SrCaMgTeO6 [Cm, #8] was studied in r²SCAN, where its formation energy from the elements equals -2.5 eV atom⁻¹. Within vdW-DF3-opt1, YHSeS [Pm, #6] is found to have a formation energy from the elements of -1.3 eV atom⁻¹. Within r2SCAN+rVV10, C9H5N3 [P21/c, #14] is found to have a formation energy from the elements of 0.1 eV atom⁻¹. Within B3LYP, Tl2Hg3Te4 [C2/c, #15] (remark: it relaxed far from the starting structure) is found to have a formation energy from the elements of -0.3 eV atom⁻¹. Within r²SCAN, GaAl2Si2C2N3 [Imm2] is found to have a formation energy from the elements of -0.9 eV atom⁻¹. La2PtAg [P21/m, #11] was studied in r²SCAN, where its formation energy from the elements equals -0.8 eV atom⁻¹. Within r²SCAN, YbPa3O8 [Pm-3m, #221] is found to have a formation energy from the elements of -3.9 eV atom⁻¹. RbCaTmBr6 [P-31c, #163] was studied in r2SCAN+rVV10, where its formation energy from the elements equals -2.2 eV atom⁻¹.